DFT results

Compound, Symmetry, Functional, Result
LaAlC, No. 63, PET-MAD-S 1.6 (machine-learned potential), unit cell volume 221.9 Å³; number of atoms in the cell 12
Hf2Mo3C5, R-3m, PET-MAD-S 1.6 (machine-learned potential), unit cell volume (hexagonal axes) 331.9 Å³; number of formula units Z 3
LuHf2Ru3Si3, No. 40, r2SCAN+rVV10, unit cell volume (36 atoms) 564.8 Å³; volume per atom 15.69 Å³
In2NAs, No. 156, GGA-PBEsol, unit cell volume (Z = 1) 84.73 Å³; volume per atom 21.18 Å³
Ba2Pd6GaAs, No. 166, PET-OMat-S (machine-learned potential), unit cell volume (hexagonal axes) 676.8 Å³; number of atoms in the cell 30
Na2LaTiO4, P2/c, r2SCAN meta-GGA, unit cell volume (Z = 2) 214.9 Å³; volume per atom 13.43 Å³
Ga2AlAs3, No. 119, PET-OMAD-S (machine-learned potential), unit cell volume 273.5 Å³; number of formula units Z 2; volume per atom 22.79 Å³
TbCo2Si2, No. 139, r2SCAN meta-GGA, unit cell volume (Z = 2) 144.7 Å³
Mn2CoAuSb2, No. 160, GGA-PBE, unit cell volume (hexagonal axes) 344.2 Å³; number of formula units Z 3; volume per atom 19.12 Å³
Ag2InTe3, No. 12, r2SCAN+rVV10, unit cell volume (72 atoms) 2332 Å³; volume per atom 32.39 Å³
W2Cr5, C2/m, SevenNet-0 (machine-learned potential), unit cell volume 182.8 Å³; number of atoms in the cell 14
ThNCl, R-3m, r2SCAN meta-GGA, "unit cell volume (hexagonal axes, 18 atoms) 412.9 Å³"